Compound & Space group & System & Theory & Result \\
\hline
Co$_2$NbSi$_2$ & I4/mmm & - & PET-OMat-S (machine-learned potential) & lowest optical phonon at the zone centre (negative if imaginary) 143.6 cm⁻¹ \\
BiPtTe & P3m1 & - & r2SCAN+rVV10 & interband ε2 (0.5 eV) 37; interband ε2 (0.75 eV) 25; interband ε2 (1 eV) 24; interband ε2 (1.25 eV) 21; interband ε2 (1.5 eV) 25; interband ε2 (2 eV) 24 \\
ordered Mg$_{0.75}$Hg$_{0.25}$Se & Pmn2$_1$ & - & r2SCAN+rVV10 and r2SCAN & strongest Raman line 53 cm-1; strongest Raman line percent of area 24; strongest Raman line efficiency 260 ×10⁻⁹ per cm per sr; total Raman efficiency 1100 ×10⁻⁹ per cm per sr; mean electronic permittivity 5.17 \\
2H-NbS$_2$ & - & Ge-for-S substitution ($\mathrm{Ge_{S}}$), x_Ge = 25% & rVV10 & density of states within about 0.4 eV of the Fermi level 0.586 states/eV per atom \\
Li$_2$NaTa$_3$O$_9$ & P$\bar{3}$m1 & - & r2SCAN+D3(BJ)-ATM & electron effective mass 0.46 m_e \\
KLiCdS$_2$ & P3m1 & - & DFT-r2SCAN & elastic constant (C11) 68.4 GPa; elastic constant (C12) 25.1 GPa; elastic constant (C13) 21.9 GPa; elastic constant (C33) 58.6 GPa; elastic constant (C44) 22.3 GPa; elastic constant (C14) 5.0 GPa \\
hexagonal YSi$_2$ & - & - & DFT-r2SCAN & mean Bader basin volume (Y) 15.5 Å³; mean Bader basin volume (Si) 20.9 Å³ \\
CaZrMn$_4$Si$_4$ & P4/mmm & - & DFT-r2SCAN & permittivity at 633 nm (ε1) 4.0; permittivity at 633 nm (ε2) 18 \\
CaMg$_4$S$_5$ & C2/m & calculated at 600 K & DFT-r2SCAN & median free path (heat carriers) 6.8 nm; median speed (heat carriers) 3.6 km/s; median lifetime (heat carriers) 1.8 ps \\
SrMg$_2$Au$_2$Zn$_2$ & R$\bar{3}$m & - & DFT-r2SCAN & interband ε2 (3 eV) 7.6; interband ε2 (5 eV) 4.7 \\
V3Cr & P4/mmm & - & mBEEF & density of states within about 0.2 eV of the Fermi level 1.419 states/eV per atom; mean Fermi velocity 3.711 10⁵ m/s \\
Hg4CdAs2I4 & P21 & - & r2SCAN+rVV10 shifted to the HSE06 gap & theoretical onset above band gap 0.24 eV; onset of direct absorption at 10 per μm 2.91 eV; direct absorption at 589 nm 3.1 per μm; efficiency of an ideal solar cell 0.5 μm thick by direct absorption 22.2 % \\
Ni$_8$BP$_2$ & C2/m & - & DFT-r2SCAN & states at the Fermi level 0.43 per eV per atom \\
NiCu$_3$ & P6$_3$/mmc & - & DFT-r2SCAN & bulk modulus 179 GPa \\
YCo$_2$Ge$_2$ & I4/mmm & - & DFT-r2SCAN & shear modulus 73.8 GPa; Young's modulus 184 GPa; Poisson ratio 0.25; density 7.40 g/cm³; hydrostatic bulk modulus 123 GPa; universal anisotropy index 0.12 \\
Li4FeSnO6 & C2, monoclinic & - & r2SCAN+U shifted to the HSE06 gap & theoretical onset above band gap 0.22 eV; onset of direct absorption at 10 per μm 1.88 eV; direct absorption at 589 nm 0.81 per μm; efficiency of an ideal solar cell 0.5 μm thick by direct absorption 15.0 % \\